Lu3GaO6 in Cmc21 by r²SCAN => formation energy -3.4 eV per atom
Al6 N1 P5 in P31m by PET-OMat-S (machine-learned potential) => formation energy -0.7 eV per atom
LaMnSbO in P4/nmm by r²SCAN => formation energy -2.0 eV per atom
Hf2 O6 Sr1 Yb1 in R3 by r2SCAN+rVV10 => formation energy -3.7 eV per atom
C2 Ta1 V1 in P-6m2 by PET-OMat-S (machine-learned potential) => formation energy -0.4 eV per atom
Al1 Li3 Se3 in P222_1 by r2SCAN+rVV10 => formation energy -1.3 eV per atom
Ca1 Si2 Zn1 in Cmcm by vdW-DF-cx => formation energy -0.4 eV per atom
CaTa2O6 in Pmc21 by GGA-PBE => formation energy -3.0 eV per atom
orthorhombic InS by optB86b-vdW => formation energy -0.6 eV per atom; vs expt.: formation enthalpy -138.1 kJ/mol (298.15 K)
Au2 Lu1 Pd1 in P4/mmm by r²SCAN => formation energy -0.7 eV per atom
Pb1 Se1 in Pm-3m by LAK (remark: doubtful: it includes the strain energy of another functional's geometry) => formation energy -0.4 eV per atom; vs expt.: Pb1 Se1 (Fm-3m): formation enthalpy -102.9 kJ/mol (298 K)
Al2 Cu1 Ni1 in P4/mmm by GGA-PBE => formation energy -0.5 eV per atom